compound  symmetry  method  volume [Å³ per atom]
In2MgPbI6  R3, rhombohedral  r2SCAN+rVV10  40.8
CsFeHfS3  P-1  r²SCAN  24.8